Simulation summary

| Formula | Symmetry | Functional | Re(ε) at 633 nm | Imaginary permittivity ε″ at 633 nm |
|---|---|---|---|---|
| Ca2MgRh5B2 | P4/mbm | DFT (r2SCAN) | -1.5 | 14 |
| Hf5SnGe2 | I4/mcm | DFT (r2SCAN) | 4.8 | 16 |
| AgAuZn4 | C2/m | DFT (r2SCAN) | -22 | 22 |
| LaIr4Sn6 | I-42m | DFT (r2SCAN) | 17 | 12 |